Compound	Symmetry	Case	Method	Cleavage energy Ecl [J/m²]
gallium(II) sulfide	R-3m	sheet, 3L	rVV10	0.32
HfTiS2Se2	Pm	sheet, 2 layers	PBE+D3(BJ)	0.49
SnSSe	P3m1	sheet, 1 ML	PET-OMat-S+D3(BJ) (machine-learned potential)	0.34
WMoO4	Cm	sheet, 1 layer	CHGNet 0.3.0+D3(BJ) (machine-learned potential)	0.40
copper tin oxide CuSnO2	P4mm	sheet, 1 ML	PBE+D3(BJ)	0.36
zirconium tin sulfide ZrSnS4	P2/m	sheet, 3L	PBE+D3(BJ)	0.38
BN	P-6m2	sheet, 1 layer	rev-vdW-DF2	0.35
molybdenum rhenium sulfide MoReS4	Pmma	sheet, 1 ML	rev-vdW-DF2	0.53
beta-GaSe	P63/mmc	sheet, 3 layers	PBE+D3(BJ)	0.30
MoSeTe	R3m	sheet, 1 layer	PBE+D3(BJ)	0.61
tin platinum sulfide SnPtS4	C2/m	sheet, 1 ML	PBE+D3(BJ)	0.38
HfSTe	P3m1	sheet, 2L	rev-vdW-DF2	0.33
ordered In0.5Ga0.5S	R3m	sheet, 1 ML	PBE+D3(BJ)	0.29
ZrSnS2Se2	Pm	sheet, 3L	PBE+D3(BJ)	0.38
ordered InSe0.5S0.5	P3m1	sheet, 4L	PBE+D3(BJ)	0.31
Bi2Te3	R-3m	sheet, 1 layer	DFT (LDA)	0.30